Simulation summary

- KCeCu2Cl8 (P-1): r2SCAN+U unit-cell volume (12 atoms) 346.0 Å³
- ScNbO4 (I41/a): r²SCAN unit-cell volume 263.3 Å³, number of atoms in the cell 24
- Al2NiTa (P4/mmm, no. 123): rev-vdW-DF2 unit cell volume (4 atoms) 56.75 Å³, volume per atom 14.19 Å³
- orthorhombic TlNO3: r²SCAN unit cell volume (Z = 8) 604.8 Å³